formula; space group; method; result
NaSr2IO6; P21/c; DFT (r2SCAN); "density 5.14 g/cm³; energy above competing phases -56 meV/atom; cohesive energy 4.28 eV/atom"
YCoNi4Si3; Cmcm; DFT (r2SCAN); "density 6.46 g/cm³; energy above competing phases 46 meV/atom; cohesive energy 5.24 eV/atom; states at Fermi level 0.50 per eV per atom"
Ca2YOsO6; P21/c; DFT (r2SCAN); "density 5.89 g/cm³; energy above competing phases 4 meV/atom; cohesive energy 6.09 eV/atom"
TlBaAcCuO5; P21; DFT (r2SCAN); "density 8.53 g/cm³; energy above competing phases -17 meV/atom; cohesive energy 4.96 eV/atom"
TiNbCl8; C2; r2SCAN+rVV10; "density 2.91 g/cm³; cohesive energy 3.93 eV/atom"
CsSn2BrCl4; I4/mcm; r2SCAN+rVV10; "density 3.89 g/cm³; cohesive energy 3.27 eV/atom"
NaSrSb; P4/nmm; DFT (r2SCAN); "density 3.98 g/cm³; energy above competing phases 25 meV/atom; cohesive energy 2.81 eV/atom"
KMnRhS3; R3m; DFT (r2SCAN); "density 4.01 g/cm³; cohesive energy 4.06 eV/atom"
TlAgTe2; P-4m2; DFT (r2SCAN); "density 6.68 g/cm³; energy above competing phases 35 meV/atom; cohesive energy 2.53 eV/atom; states at Fermi level 0.081 per eV per atom"
K2YInCl6; Fm-3m; r2SCAN+rVV10; "density 2.38 g/cm³; energy above competing phases 159 meV/atom; cohesive energy 3.77 eV/atom"
Cs2Nb2Se5S; P21; r2SCAN+rVV10; "density 4.89 g/cm³; cohesive energy 4.37 eV/atom"
La3ScN; Pm-3m; DFT (PBEsol); "density 6.000 g/cm³; mean distance to the nearest neighbour 2.754 Å; lattice constant a 5.087 Å; mean distance from the Sc site to its 12 nearest neighbours 3.597 Å"
NaTlGa2S4; P4/mcc; r2SCAN+rVV10; "density 4.76 g/cm³; energy above competing phases 35 meV/atom; cohesive energy 3.65 eV/atom"
K2MgTi5O12; Amm2; DFT (r2SCAN); "density 3.32 g/cm³; energy above competing phases 11 meV/atom; cohesive energy 6.18 eV/atom"
NaHf4P5; R-3m; DFT (r2SCAN); "density 7.72 g/cm³; energy above competing phases 30 meV/atom; cohesive energy 5.57 eV/atom; states at Fermi level 0.22 per eV per atom"
BaCeTi2O6; P4/mmm; DFT (PBE); "density 6.19 g/cm³; energy above competing phases -2 meV/atom; cohesive energy 6.69 eV/atom; states at Fermi level 0.89 per eV per atom"